{"compound": "CsCuMnSe₃ (cesium copper manganese selenide)", "space_group": "P2₁/m, #11", "method": "r2SCAN+rVV10", "Fermi-level DOS projected onto Cu 3d orbitals (per eV per Cu atom)": 0.30, "Fermi-level DOS projected onto Mn 3d orbitals (per eV per Mn atom)": 0.61, "Fermi-level DOS projected onto Se 4p orbitals (per eV per Se atom)": 0.63}
{"compound": "Fe-Ni-Al compound FeNi₂Al₄", "space_group": "R3̄m, #166", "method": "r2SCAN meta-GGA", "Fermi-level DOS projected onto Fe 3d orbitals (per eV per Fe atom)": 0.63, "Fermi-level DOS projected onto Ni 3d orbitals (per eV per Ni atom)": 0.21, "Fermi-level DOS projected onto Al 3p orbitals (per eV per Al atom)": 0.12}